orthorhombic B7 Be1 Zr4 in Cmm2, No. 35 by r2SCAN meta-GGA -> net moment 0.00 μB per formula unit
tetragonal Al2 Ca1 Se4 in I422, No. 97 by HSEsol -> net moment 0.00 μB per formula unit
CaCu2S2 in P-3m1 by r2SCAN meta-GGA -> net moment 0.00 μB per formula unit
tetragonal N5 Sc4 Ta1 in I4/m, No. 87 by r2SCAN meta-GGA -> net moment 0.00 μB per formula unit